First-principles data

## TeSeO₄ [Pmc2₁]
G0W0+BSE results
binding energy of the lowest direct exciton: 0.613 eV
energy of the lowest bright exciton: 4.552 eV
onset of strong absorption (10 per μm): 4.387 eV
reflectance at 589 nm: 14.41 %
refractive index at 589 nm: 2.224

## C18H16FNO2 [P21]
r2SCAN+rVV10 results
field gradient Vzz (N): 3.28 ×10²¹ V/m²
field gradient's asymmetry (N): 0.35
quadrupole coupling size (N): 1.62 MHz
highest NQR line (N): 1.36 MHz
field gradient Vzz (F): 27.2 ×10²¹ V/m²
field gradient's asymmetry (F): 0.17

## Hf₃TaRh₂ [P4/mmm]
DFT (r2SCAN) results
energy of formation: -0.61 eV/atom

## SrRh₂GeAs [Fmm2]
DFT (r2SCAN) results
volume: 19.2 Å³/atom

## CaMnPtGe₂ [I4̄m2]
DFT (r2SCAN) results
field gradient Vzz (Ca): -0.51 ×10²¹ V/m²
field gradient's asymmetry (Ca): 0.19
quadrupole coupling size (Ca): 0.506 MHz
highest NQR line (Ca): 0.108 MHz
field gradient's asymmetry (Mn): 0.99

## Ni(111) on SrSnO3(001) (orthorhombic perovskite structure)
r2SCAN+rVV10 results
remark: this method failed a lab check: a work of adhesion's change between two substrates
work of separation: 1.97 J/m²
work of adhesion (at most twice the metal's surface energy): 1.97 J/m²
contact angle: 102 degrees

## Sr₃MgFe₂O₉ [P3̄m1], -4.5% biaxial strain in the (0001) plane
SOGGA11 results
hole mass (harmonic mean over directions): 1.264 m_e
largest spin moment on one atom: 2.127 μB

## BaCuP [P6̄m2]
DFT (r2SCAN) results
rms displacement at 298 K (Ba, c): 0.093 Å
rms displacement at 298 K (Ba, perpendicular to c): 0.093 Å
rms displacement at 298 K (Cu, c): 0.093 Å
rms displacement at 298 K (Cu, perpendicular to c): 0.100 Å
rms displacement at 298 K (P, c): 0.100 Å
rms displacement at 298 K (P, perpendicular to c): 0.082 Å

## PbBrCl [Pnma]
r2SCAN+rVV10 results
rms displacement at 298 K (Cl, a): 0.126 Å
rms displacement at 298 K (Cl, b): 0.123 Å
rms displacement at 298 K (Cl, c): 0.125 Å

## Cs₃Rb₂NaCl₆ [C2/m]
r2SCAN+rVV10 shifted to the HSE06 gap results
onset of direct absorption at 1 per μm: 6.20 eV
theoretical onset above band gap: 0.04 eV
onset of direct absorption at 10 per μm: 6.76 eV
direct absorption at 589 nm: 0.00 per μm
efficiency of an ideal solar cell 0.5 μm thick by direct absorption: 0.0 %

## Zr₂FeNi₃ [R3̄m]
DFT (r2SCAN) results
log moment slope with log volume: 2.01
hydrostatic bulk modulus: 158 GPa

## Sc₂Co₃Pd [P6₃/mmc]
DFT (r2SCAN) results
mean interband ε2 from 800 to 2500 nm: 48

## Mg₂OSe [Pmmn]
DFT (r2SCAN) results
rms displacement along one axis at 298 K (Mg): 0.090 Å
rms displacement along one axis at 298 K (O): 0.074 Å
rms displacement along one axis at 298 K (Se): 0.081 Å

## CuCo₂(PO₄)₂ [P1̄]
r2SCAN+U results
bulk modulus: 96 GPa

## BaRu₂Xe₅F₂₂ [Fmmm]
DFT (r2SCAN) results
mean spins with what they induce (Ru): 3 μB

## HgPdF₅ [C2/c]
DFT (r2SCAN) results
electron mass (at 11° from the normal to the bc plane): 1.0 m_e
electron mass (along b): 1.8 m_e
electron mass (at 11° from c): 4.1 m_e

## Y2Co3Ni [R-3m]
DFT (r2SCAN) results
remark: metallic, and in good metals electrons carry most of the heat
bulk over shear modulus: 2.45
longitudinal sound speed: 4.84 km/s
transverse sound speed: 2.49 km/s
mean sound speed: 2.79 km/s
Debye temperature: 333 K
minimum lattice thermal conductivity: 0.88 W/(m K)

## BaTiO₃ [C222₁], N-for-O substitution (N_O), site 8c at 0.25 0.08 0.08, in the growth that favours it most
r2SCAN with HSE06 band edges results
remark: further charges may be stable
formation energy with Fermi level at valence band top (charge +1): 0.77 eV
formation energy with Fermi level at valence band top (charge 0): 2.14 eV
formation energy with Fermi level at valence band top (charge -1): 3.55 eV

## TmRuGe [Pnma]
DFT (r2SCAN) results
states at the Fermi level per eV per atom of its element (Tm 5d): 0.69
states at the Fermi level per eV per atom of its element (Ru 4d): 0.90
states at the Fermi level per eV per atom of its element (Ge 4s): 0.025
states at the Fermi level per eV per atom of its element (Ge 4p): 0.48

## TiTa₃Fe₈ [R3m]
DFT (r2SCAN) results
energy of formation: -0.11 eV/atom

## Mg₂S₃O [P2₁]
hybrid DFT (HSE06) results
theoretical band gap: 2.82 eV

## Ca₅In₂P₆ [Pbam]
DFT (r2SCAN) results
mean on site force constant (Ca): 73 N/m
mean on site force constant (In): 142 N/m
mean on site force constant (P): 114 N/m

## SrCuO₂(O₂) [P1̄]
DFT (r2SCAN) results
mean phonon frequency (Sr): 132 cm-1
mean phonon frequency (Cu): 269 cm-1
mean phonon frequency (O): 423 cm-1

## Mg₄Pt₅Sn₆ [R3m]
DFT (r2SCAN) results
volume: 21.1 Å³/atom

## Ir₄Zn₂GaGe [P4/mmm]
DFT (r2SCAN) results
remark: metallic, and in good metals electrons carry most of the heat
bulk over shear modulus: 2.56
longitudinal sound speed: 4.86 km/s
transverse sound speed: 2.47 km/s
mean sound speed: 2.76 km/s
Debye temperature: 344 K
minimum lattice thermal conductivity: 0.95 W/(m K)

## Ba₂EuNpO₆ [P1̄]
r2SCAN+U results
electrons per atom (filled shells, Ba 5p): 5.9
band centre from the Fermi level (filled shells, Ba 5p): -13.11 eV
electrons per atom (filled shells, Eu 5d): 1.1
band centre from the Fermi level (filled shells, Eu 5d): -4.35 eV
electrons per atom (filled shells, Eu 4f): 6.5
band centre from the Fermi level (filled shells, Eu 4f): -0.73 eV

## BaPdCuGe₂ [I4̄m2]
DFT (r2SCAN) results
states at the Fermi level per eV per atom of its element (Ba 5d): 0.61
states at the Fermi level per eV per atom of its element (Pd 4d): 0.37
states at the Fermi level per eV per atom of its element (Cu 3d): 0.20
states at the Fermi level per eV per atom of its element (Ge 4s): 0.049
states at the Fermi level per eV per atom of its element (Ge 4p): 0.68

## Sc₄Ga₃Si [Pmm2]
DFT (r2SCAN) results
remark: metallic, and in good metals electrons carry most of the heat
bulk over shear modulus: 1.55
longitudinal sound speed: 6.09 km/s
transverse sound speed: 3.58 km/s
mean sound speed: 3.97 km/s
Debye temperature: 440 K
minimum lattice thermal conductivity: 1.0 W/(m K)

## V₆CrPt [Amm2]
DFT (r2SCAN) results
states at the Fermi level: 0.70 per eV per atom

## MgSb2F12 [P-1]
r2SCAN and r2SCAN+rVV10 results
electronic permittivity: 2.11
ionic permittivity: 2.29
refractive index: 1.45
birefringence: 0.005
reflectance below the gap: 0.034
electronic polarisability: 12.3 Å³ per formula unit

## Pd₅AuP [P4/mmm]
DFT (r2SCAN) results
reflectance (450 nm): 49 %
reflectance (550 nm): 55 %
reflectance (633 nm): 58 %
reflectance (650 nm): 58 %

## LaNiRhAl₂ [P4/nmm]
DFT (r2SCAN) results
interband ε2 (3 eV): 9.6
interband ε2 (5 eV): 6.4